DFT-r2SCAN run on LaPt4In (space group Cmmm) finished: mean Bader effective charge QB of La = 1.73 e, mean Bader effective charge QB of Pt = -0.63 e, mean Bader effective charge QB of In = 0.77 e
DFT-r2SCAN run on Ti3Co4Cu (space group R-3m) finished: mean Bader effective charge QB of Ti = 1.35 e, mean Bader effective charge QB of Co = -0.93 e, mean Bader effective charge QB of Cu = -0.34 e
DFT-r2SCAN run on Mg2Pd5Si3 (space group Cmc21) finished: mean Bader effective charge QB of Mg = 1.64 e, mean Bader effective charge QB of Pd = -0.89 e, mean Bader effective charge QB of Si = 0.39 e
DFT-r2SCAN run on V4WS8 (space group P63/mmc) finished: mean Bader effective charge QB of V = 1.40 e, mean Bader effective charge QB of W = 1.60 e, mean Bader effective charge QB of S = -0.90 e